Simulation summary

trigonal Ca2Cs3F9Hg (P-3m1)
functional: r2SCAN meta-GGA
distance between the nearest calcium and fluorine atoms: 2.25 Å
distance between the nearest mercury and fluorine atoms: 2.31 Å
distance between the nearest cesium and fluorine atoms: 3.19 Å